DFT results

Formula	Symmetry	Theory	Result
Mg2PtGa2	C2/m	r²SCAN	unit cell volume (Z = 4) 365.8 Å³
Mg3Ru2Ag	P4/mmm	r²SCAN	unit cell volume (6 atoms) 97.75 Å³
Ba4ZnCd	P4/nmm	PET-MAD-S 1.6 (machine-learned potential)	unit cell volume 536.3 Å³; number of formula units Z 2; volume per atom 44.69 Å³
CsNa2TlHfO4	Ima2	r2SCAN+rVV10	unit cell volume (36 atoms) 704.2 Å³
cubic BaCl2	Fm-3m	GGA-PBEsol	unit cell volume 380.4 Å³; number of formula units Z 4; volume per atom 31.70 Å³
CsRhPbSn3	Fmm2	GGA-PBE	unit cell volume 1608 Å³; number of formula units Z 8
MnAl2Ge	Cmcm	PET-OMat-S (machine-learned potential)	unit cell volume 236.8 Å³; number of atoms in the cell 16; volume per atom 14.80 Å³
Ni7AgIn4	Imm2	r²SCAN	unit cell volume (24 atoms) 344.3 Å³